Fe₂₄BP₁₁ (No. 189)
functional: r²SCAN with spin-orbit coupling in second variation
r2SCAN orbital moment on the atom with the largest magnetic moment: 0.048 μ_B